{"formula": "ZnAl₂O₄ spinel", "xc": "WC", "cell volume V [Å³]": 534.0, "number of formula units Z": 8}
{"formula": "orthorhombic KCu₂NbS₄", "sg": "Ama2, No. 40", "xc": "PBEsol", "unit cell volume (Z = 4) [Å³]": 726.3}
{"formula": "monoclinic Al(OH)₂Br·2H₂O", "sg": "C2/c, No. 15", "xc": "r2SCAN+rVV10", "unit cell volume (48 atoms) [Å³]": 515.5}
{"formula": "orthorhombic Cd₂SiO₄", "sg": "Pbam, No. 55", "xc": "SevenNet-l3i5 (machine-learned potential)", "volume of the conventional unit cell (Z = 2) [Å³]": 158.0}
{"formula": "rhombohedral SrPdCl₆", "sg": "R3̄, No. 148", "xc": "HSE06", "cell volume (hexagonal axes, Z = 3) [Å³]": 635.7}
{"formula": "rhombohedral Ag₂PtCl₆", "sg": "R3̄, No. 148", "xc": "r2SCAN+rVV10", "volume of the unit cell (hexagonal axes, Z = 3) [Å³]": 597.5, "volume per atom [Å³]": 22.13}
{"formula": "cubic ScNiP", "sg": "F4̄3m, No. 216", "xc": "PBEsol", "conventional cell volume (12 atoms) [Å³]": 177.2}
{"formula": "trigonal KPtS₆I", "sg": "P312, No. 149", "xc": "PBEsol", "unit cell volume (9 atoms) [Å³]": 241.8}
{"formula": "rhombohedral FeAu(CN)₂", "sg": "R3m, No. 160", "xc": "r2SCAN", "volume of the unit cell (hexagonal axes) [Å³]": 252.2, "number of atoms in the cell": 18, "volume per atom [Å³]": 14.01}
{"formula": "tetragonal SrCaS₆", "sg": "P4̄, No. 81", "xc": "CAM-B3LYP", "volume of the conventional unit cell [Å³]": 178.1, "number of atoms in the cell": 8}
{"formula": "TaNbMoP3", "sg": "P3m1", "xc": "PBE", "cell volume V (Z = 1) [Å³]": 92.83}
{"formula": "rhombohedral Na₂PtI₆", "sg": "R3̄, No. 148", "xc": "rVV10", "unit cell volume (hexagonal axes, 27 atoms) [Å³]": 944.9, "volume per atom [Å³]": 35.00}
{"formula": "hexagonal MgRuB", "sg": "P6₂22, No. 180", "xc": "r2SCAN+rVV10", "cell volume V (18 atoms) [Å³]": 240.5}
{"formula": "β-LiAg", "sg": "Pm3̄m, No. 221", "xc": "SevenNet-0 (machine-learned potential)", "cell volume V [Å³]": 32.29, "number of formula units Z": 1}
{"formula": "Na5CoO2(CO3)", "sg": "P2", "xc": "r2SCAN+U", "unit cell volume [Å³]": 179.5, "number of formula units Z": 1, "volume per atom [Å³]": 14.96}
{"formula": "GaAlSb2", "sg": "P-4m2", "xc": "optB88-vdW", "cell volume [Å³]": 119.9, "number of formula units Z": 1}
{"formula": "rock-salt TiC", "sg": "Fm3̄m, No. 225", "xc": "PBE+SOC", "unit cell volume [Å³]": 81.33, "number of formula units Z": 4}
{"formula": "tetragonal PdSi₂", "sg": "I4/mmm, No. 139", "xc": "PBEsol", "cell volume (Z = 2) [Å³]": 87.94}
{"formula": "triclinic Ag₂CdGeS₃Te", "sg": "P1, No. 1", "xc": "PET-OMAD-S (machine-learned potential)", "conventional cell volume (16 atoms) [Å³]": 385.4, "volume per atom [Å³]": 24.09}
{"formula": "orthorhombic RbICl", "sg": "Cmcm, No. 63", "xc": "MACE-MPA-0 (machine-learned potential)", "volume of the unit cell [Å³]": 1173, "number of atoms in the cell": 24, "volume per atom [Å³]": 48.86}
{"formula": "Ti5Co", "sg": "Cmmm", "xc": "PBEsol", "unit cell volume (Z = 2) [Å³]": 181.5}
{"formula": "trigonal Re₂SSe₃", "sg": "P3̄m1, No. 164", "xc": "r2SCAN+D3(BJ)", "remark": "doubtful: it relaxed to a cell whose proportions differ from the given one's by over 8%", "volume of the conventional unit cell [Å³]": 238.1, "number of atoms in the cell": 12, "volume per atom [Å³]": 19.84}
{"formula": "monoclinic Ba₂Ir₂Al₇Cd", "sg": "P2/m, No. 10", "xc": "PBEsol", "unit cell volume [Å³]": 257.2, "number of atoms in the cell": 12}
{"formula": "NbSiC2", "sg": "P63mc", "xc": "PET-MAD-S 1.6 (machine-learned potential)", "unit cell volume (8 atoms) [Å³]": 98.37}